Calculated properties

Q: What does DFT-HSE06 give for MgNb2O6 (C2/m)?
A: The unit-cell volume is 222.4 Å³ and the number of formula units Z is 2.

Q: What does DFT-r2SCAN give for cubic Cs3AgO (Pm-3m, no. 221)?
A: The volume of the unit cell (Z = 1) is 201.6 Å³.

Task: estimate the DFT-r2SCAN result for trigonal ordered TaZr0.5Ti0.5N2 (P3m1, no. 156).
Answer: unit cell volume (8 atoms) 85.27 Å³

Task: estimate the r²SCAN+rVV10 result for orthorhombic SiP2 (Pnma).
Answer: volume of the conventional unit cell 493.4 Å³ and number of formula units Z 8

Task: estimate the r²SCAN+rVV10 result for tetragonal LaAg2Bi2 (P4/nmm, no. 129).
Answer: unit cell volume (10 atoms) 271.7 Å³

Task: estimate the DFT-PBEsol result for K2CaI4 (I4/mmm).
Answer: volume of the unit cell 638.5 Å³ and number of formula units Z 2

Task: estimate the DFT-r2SCAN result for Ba2CrNbSO5 (I4mm) (remark: not the ground state).
Answer: unit cell volume 295.3 Å³, number of formula units Z 2 and volume per atom 14.77 Å³

Task: estimate the DFT-r2SCAN result for trigonal Re3H (P-3m1, no. 164).
Answer: conventional cell volume 91.68 Å³ and number of formula units Z 2

Task: estimate the MACE-MPA-0 (machine-learned potential) result for tetragonal Nb3Fe3Ga2C2 (P-4m2, no. 115).
Answer: unit cell volume (Z = 1) 133.3 Å³

Task: estimate the DFT-r2SCAN result for Zn3In2O4 (R-3m).
Answer: unit-cell volume (hexagonal axes) 1547 Å³ and number of atoms in the cell 108

Q: What does DFT (LDA) give for kesterite-type Li2CuPS4?
A: The volume of the conventional unit cell (16 atoms) is 283.8 Å³ and the volume per atom is 17.74 Å³.

Task: estimate the DFT-HSE06 result for SrAgAsO4 (Cmcm).
Answer: cell volume (28 atoms) 429.8 Å³

Q: What does SG4 give for tetragonal CuInGa4Te8 (P-42m, no. 111)?
A: The cell volume (Z = 1) is 416.2 Å³.

Q: What does rSCAN give for cubic Hf3TiN (Pm-3m, no. 221)?
A: The conventional cell volume (Z = 1) is 86.72 Å³ and the volume per atom is 17.34 Å³.

Task: estimate the PET-MAD-S 1.6+D3(BJ) (machine-learned potential) result for tetragonal zinc diarsenide (ZnAs2) (I4122, no. 98).
Answer: unit cell volume 251.3 Å³, number of formula units Z 4 and volume per atom 20.95 Å³

Task: estimate the MACE-MPA-0 (machine-learned potential) result for Hf4P3O (Cmmm).
Answer: unit cell volume 264.6 Å³ and number of atoms in the cell 16

Task: estimate the DFT-r2SCAN result for tetragonal K5In7 (P4/mmm, no. 123).
Answer: conventional cell volume 523.6 Å³ and number of formula units Z 1

Q: What does PET-OMAD-S (machine-learned potential) give for orthorhombic NbPtSi2 (Pmmm, no. 47)?
A: The unit cell volume is 57.13 Å³ and the number of atoms in the cell is 4.

Task: estimate the DFT-r2SCAN result for rhombohedral Li2TlAsBr6 (R-3, no. 148).
Answer: cell volume V (hexagonal axes, Z = 3) 932.2 Å³

Q: What does MACE-MPA-0 (machine-learned potential) give for Ca4MgZn3 (I4/mmm)?
A: The unit cell volume is 846.9 Å³ and the number of formula units Z is 4.

Task: estimate the SevenNet-0 (machine-learned potential) result for tausonite (strontium titanium oxide).
Answer: volume of the unit cell (5 atoms) 61.35 Å³ and volume per atom 12.27 Å³

Q: What does DFT-r2SCAN give for trigonal Ga2Al2N3P (P3m1, no. 156)?
A: The unit cell volume (8 atoms) is 102.7 Å³.

Task: estimate the DFT (LDA) result for rock salt hafnium(III) nitride.
Answer: conventional cell volume 89.04 Å³ and number of atoms in the cell 8

Task: estimate the DFT (LDA) result for tetragonal GeSiCSn (P-4m2, no. 115).
Answer: unit cell volume (8 atoms) 139.2 Å³